Crystal & Symmetry & Case & Method & Remark & Result & lab value \\
\hline
Cs$_4$Mn$_3$Cl$_{10}$ & I4/mmm, #139 & - & r2SCAN+U+rVV10 & - & mean Cs on-site force constant 32 N/m; mean Mn on-site force constant 77 N/m; mean Cl on-site force constant 50 N/m & - \\
V$_4$MnRu & P4/mmm, #123 & - & MACE-MPA-0 (machine-learned potential) & - & elastic tensor component C$_{44}$ 101.4 GPa; Poisson's ratio from the Hill-averaged bulk and shear moduli 0.313; aggregate compressional wave velocity V$_P$ 7.197 km s⁻¹; transverse wave speed c$_T$ in a polycrystalline solid 3.754 km s⁻¹; Debye characteristic temperature from elastic data 531.3 K & - \\
Sc$_3$Ni$_2$ & R$\bar{3}$, #148 & - & r2SCAN meta-GGA & - & λ$_{dip}$ (reflectance) 440 nm; reflectivity at the dip 49 % & - \\
La$_2$Ir$_3$PdAs$_4$ & P$\bar{4}$m2, #115 & - & r2SCAN meta-GGA & - & average interband ε₂ between 800 and 2500 nm 29 & - \\
Ti$_3$MoRh$_2$ & P4/mmm, #123 & - & r2SCAN meta-GGA & - & unscreened Drude plasma energy 3.71 eV; lowest unscreened intraband plasma energy over electric-field directions 3.05 eV; lowest volume plasmon energy E$_p$ 11.06 eV; localized surface plasmon resonance quality factor −ε$_1$/ε$_2$ at 633 nm 0.09; solar-weighted absorptance of an optically thick sample 39 %; light transmittance τ$_v$ of a 10 nm layer 18 % & - \\
Ge$_2$H$_{12}$B$_2$N$_2$ & P2$_1$/c, #14 & at 1 GPa & MS-PBEl & - & hole effective mass m$_h$* harmonically averaged over directions 1.357 m₀ & - \\
RbInSn$_3$Ge$_2$ & Cmc2$_1$, #36 & temperature: 300, bands: hse06, doping: 19 & Boltzmann transport in two models of scattering (r2SCAN's bands fitted to HSE06's, with spin-orbit coupling) & - & two-signed thermoelectric power at T = 300 K 0.0 uV/K & - \\
SmCuSn & P6$_3$mc, #186 & - & r2SCAN meta-GGA & - & phonon energy ħω below which 50% of the resistivity ρ(77 K) arises 13 meV & - \\
Ca$_2$CuNSe & P4/mmm, #123 & - & r2SCAN meta-GGA & - & C$_{11}$ 138 GPa; C$_{12}$ 44.7 GPa; C$_{13}$ 36.6 GPa; C$_{33}$ 230 GPa; C$_{44}$ 33.3 GPa; C$_{66}$ 59.9 GPa & - \\
Ag$_4$TeO$_5$ & I4/m, #87 & (001) face & r2SCAN meta-GGA & - & E$_{surf}$ 0.7 J/m2 & - \\
SrLa2Fe3O9 & P21/c & - & r2SCAN+U & - & theoretical bandgap 0.0 eV & - \\
Lu$_2$Pd$_2$In & P4/mbm, #127 & - & r2SCAN meta-GGA & - & lightness in the CIE L*a*b* color space 77; CIELAB a* 0.00; CIE b* 3; chroma (C*$_{ab}$) 3 & - \\
HfNb8 & C2/m & - & r2SCAN meta-GGA & - & modulus of elasticity in shear 24.2 GPa; modulus of elasticity in tension 69.3 GPa; negative ratio of transverse to axial strain 0.43; ρ 9.22 g/cm3; bulk modulus of elasticity 163 GPa; universal anisotropy 4.0 & - \\
kiddcreekite (Cu$_6$SnWS$_8$) & - & - & r2SCAN meta-GGA & - & static relative permittivity 8 & - \\
Ag$_2$CdSiSe$_3$Te & Cm, #8 & - & r2SCAN-L & - & hole effective mass m$_h$* harmonically averaged over directions 0.922 m₀ & - \\
K$_2$Na$_4$BiAs & Pmm2, #25 & - & r2SCAN meta-GGA & - & lowest zone-centre optic mode frequency (negative when imaginary) 43.38 1/cm & - \\
Pb3SnSeTe3 & P4/mmm & +3% biaxial strain in the (001) plane, other dimensions held & optB88-vdW & - & lowest zone-centre optic mode frequency (negative when imaginary) -70.97 1/cm & - \\
interface between Pb(111) and Ca-terminated CaZrO$_3$(010) (orthorhombic perovskite type) & - & - & r2SCAN+rVV10 & - & interlayer distance at the interface 2.87 Å & - \\
wurtzite zinc(II) oxide & - & F$_{O}$-Na$_{Zn}$ complex & HSE06 hybrid DFT & - & spin magnetic moment in the 0 charge state 0 Bohr magnetons & - \\
CuNiV$_4$O$_{12}$ & C2, #5 & - & HSE06 hybrid DFT & - & max. abs. magnetic moment per Ni atom (within atomic spheres) 1.70 Bohr magnetons; max. abs. magnetic moment per Cu atom (within atomic spheres) 0.78 Bohr magnetons & - \\
Sr$_2$MgRh$_3$Zn$_4$ & P$\bar{4}$m2, #115 & - & r2SCAN meta-GGA & - & modulus of elasticity in shear 25.9 GPa; modulus of elasticity in tension 70.0 GPa; negative ratio of transverse to axial strain 0.35; ρ 6.55 g/cm3; bulk modulus of elasticity 77.3 GPa; universal anisotropy 0.51 & - \\
SnTe$_2$Se$_6$ & C2/m, #12 & - & r2SCAN+rVV10 & - & F$_{vib}$(50 K) 21 meV per atom; F$_{vib}$(100 K) 15 meV per atom; F$_{vib}$(200 K) -12 meV per atom; F$_{vib}$(298 K) -50 meV per atom; F$_{vib}$(600 K) -210 meV per atom; F$_{vib}$(1000 K) -483 meV per atom & - \\
Pr2(CN2)3 & C2/m & - & r2SCAN shifted to the HSE06 gap & 4f levels left out & lowest photon energy with direct absorption coefficient α$_{dir}$ ≥ 1 μm⁻¹ 3.67 eV; theoretical offset of the absorption onset above the band gap 0.11 eV; lowest photon energy with direct absorption coefficient α$_{dir}$ ≥ 10 μm⁻¹ 4.54 eV; optical absorption coefficient for vertical transitions at a wavelength of 589 nm 0.00 per μm; photovoltaic efficiency limit of a 0.5 μm film from direct optical transitions 0.6 % & - \\
Al$_2$Hf$_5$N$_3$ & R$\bar{3}$m, #166 & - & r2SCAN, with independent particles & - & thin-film extinction coefficient (k) at λ = 365 nm 2.67; real part of the film's complex refractive index at 365 nm 2.12 & - \\
SrSi$_7$P$_{10}$ & P1, #1 & v$_{P}$ center, site 1a at 0.55 0.16 0.91, in the growth that favours it most & r2SCAN with HSE06 band edges & - & formation energy (charge +1, Fermi level at VBM) 0.51 eV; formation energy (charge 0, Fermi level at VBM) 1.35 eV; formation energy (charge -1, Fermi level at VBM) 2.51 eV & - \\
sodium sulphite & P$\bar{3}$, #147 & - & optB88-vdW & - & enthalpy of formation -1.8 eV/atom & formation enthalpy = -263.1 kcal/mol (298 K) \\
La$_2$Rh$_5$Zn$_2$Sn & P4/mbm, #127 & - & r2SCAN meta-GGA & - & lanthanum 5d occupation number per atom 2.3; occupied La 5d band centre relative to E$_F$ -2.80 eV; lanthanum 4f occupation number per atom 0.3; occupied La 4f band centre relative to E$_F$ -1.79 eV; rhodium 4d occupation number per atom 8.5; occupied Rh 4d band centre relative to E$_F$ -2.06 eV & - \\
CdSiN$_2$ & I$\bar{4}$2d, #122 & -2.25% biaxial strain in the (001) plane, other dimensions held & GGA-PBEsol & - & E$_{strain}$ 16.84 meV per atom; average in-plane stress (σ$_{xx}$ + σ$_{yy}$)/2 (tensile > 0) -10.62 GPa & - \\
La2MgCu4Si3 & P-4m2 & - & r2SCAN meta-GGA & - & spectral reflectance R(λ) at 450 nm 48 %; spectral reflectance R(λ) at 550 nm 47 %; spectral reflectance R(λ) at 633 nm 45 %; spectral reflectance R(λ) at 650 nm 46 % & - \\
rhombohedral LAO & - & v$_{Al}$-v$_{O}$ complex & HSE06 hybrid DFT & the host may rearrange around v_Al–v_O(+3); a level of v_Al–v_O may be missing & spin magnetic moment in the +3 charge state 2 Bohr magnetons & - \\
Ni$_6$GaB$_2$ & Immm, #71 & - & r2SCAN meta-GGA & - & free-carrier plasma frequency 2.61 eV; rms Fermi velocity ⟨v_F²⟩^(1/2) 2.54 ×10⁵ m/s; ρ·λ 19.8 ×10⁻¹⁶ Ω m²; ω$_p$,min 2.25 eV; plasma frequency along the direction where it is highest 2.79 eV; electrical resistivity times electron mean free path (ρ·λ) for transport along the best axis 17.5 ×10⁻¹⁶ Ω m² & - \\
AgTaS$_3$ & Cmcm, #63 & at 300 K & r2SCAN meta-GGA & - & median mean free path of heat-carrying phonons 14 nm; median group velocity v$_g$ of the heat carriers 2.2 km s⁻¹; thermal-conductivity-weighted median phonon lifetime 6.1 ps & - \\